* Y3Co13B2 (space group P6/mmm): DFT (r2SCAN) net moment 17.38 μB per formula unit
* TaCrB4 (space group P6/mmm): DFT (r2SCAN) total spin moment 0.00 μB/formula unit
* cubic perovskite rubidium lead trichloride (space group Pm-3m): hybrid DFT (HSE06) net moment 0.00 μB per formula unit
* KTh2(AsO4)3 (space group C2/c): DFT (r2SCAN) magnetic moment per formula unit 0.00 μB
* Zn2InAl3O8 (space group R-3m): DFT (r2SCAN) net magnetic moment 0.00 μB/formula unit
* PbPtS (space group P213): HSE06+D3 net moment per formula unit 0.00 μB
* Y5Sn2Te5 (space group I4/mmm): DFT (r2SCAN) magnetic moment 0.00 μB/formula unit
* Tl2Mg3Te4 (space group Ibam): r2SCAN+rVV10 total magnetic moment 0.00 μB/formula unit